Calculated properties

PBEsol+DMFT gives Ni2HfAs2 in P-3m1 a Sommerfeld coefficient γ of 7.465 mJ/(mol K²).
r2SCAN+rVV10 gives amorphous HfO2-ZrO2-La2O3 (33.8 mol% ZrO2 and 2.6 mol% La2O3, balance HfO2) (remark: a learned potential made the glass) a vibrational entropy at 300 K of 2.42 k_B per atom and an E_ZPE of 66.9 meV/atom.
r2SCAN meta-GGA predicts that AuIr2Nb2 in P4/mbm has an E above hull of 44 meV/atom, a cohesive energy (E_coh) of 6.55 eV atom⁻¹, a total density of states (TDOS) at E_F of 0.63 per eV per atom, a band-structure Sommerfeld coefficient γ_band of 7.45 mJ/(mol K²), a mass density of 15.09 g/cm3 and a SOC-corrected formation energy of -0.441 eV atom⁻¹.
r2SCAN+rVV10 predicts that amorphous Al2O3-Nb2O5-HfO2 (34.6 mol% Al2O3 and 22.8 mol% Nb2O5, balance HfO2) (remark: a learned potential made the glass) has a vibrational entropy at 300 K of 2.04 k_B per atom and an E_ZPE of 78.5 meV/atom.
r2SCAN meta-GGA gives SnRh2Sb in P2_1/m an E above hull of 0.0 meV/atom, a cohesive energy (E_coh) of 4.72 eV atom⁻¹, a total density of states (TDOS) at E_F of 0.18 per eV per atom, a band-structure Sommerfeld coefficient γ_band of 1.72 mJ/(mol K²), a mass density of 9.99 g/cm3 and a SOC-corrected formation energy of -0.545 eV atom⁻¹.
r2SCAN meta-GGA gives PrPdSn in P-62m (remark: 4f levels left out) an E above hull of 0.0 meV/atom, a total density of states (TDOS) at E_F of 0.31 per eV per atom, a band-structure Sommerfeld coefficient γ_band of 2.22 mJ/(mol K²), a mass density of 8.64 g/cm3 and a SOC-corrected formation energy of -0.946 eV atom⁻¹.
PBEsol+DMFT gives Co6CuAg2Al6 in Fmmm a Sommerfeld coefficient γ of 99.54 mJ/(mol K²).
r2SCAN+rVV10 gives amorphous ZrO2-SiO2-Al2O3 (21.8 mol% SiO2 and 3.6 mol% Al2O3, balance ZrO2) (remark: a learned potential made the glass) a vibrational entropy at 300 K of 2.09 k_B per atom and an E_ZPE of 77.1 meV/atom.